tetragonal Ti$_{2}$FePtSb$_{2}$ in I$\bar{4}$2d
functional: PBEsol
unit cell volume (Z = 4): 431.4 Å³
volume per atom: 17.97 Å³